DFT results

* ZnAl2Se4 (space group I-42m): PET-OMat-S+D3(BJ) (machine-learned potential) energy relative to the P-42m phase -1.16 meV atom⁻¹